CuNiSbS$_{3}$ [P2$_{1}$2$_{1}$2$_{1}$]; r²SCAN; n(Sb 5p) per atom summed over filled states: 2.5; n(S 3p) per atom summed over filled states: 4.7; occupied S 3p band centre relative to the VBM: -4.07 eV
Eu$_{3}$Ta$_{2}$O$_{8}$ [I4$_{1}$/a]; r²SCAN; compression modulus: 126 GPa
brookite TiO$_{2}$ [Pbca], XPS Ti 2p signal, reference: titanium, in space group 194; r²SCAN; binding energy with respect to the top of the valence band: 455.34 eV; core-level ΔE$_{b}$: 1.54 eV; initial-state component of the XPS chemical shift: -0.13 eV; core-hole screening contribution to the binding energy shift: 1.67 eV
AsP$_{3}$ [Pm]; HSE; theoretical direct band gap: 0.78 eV; theoretical band gap with SOC: 0.55 eV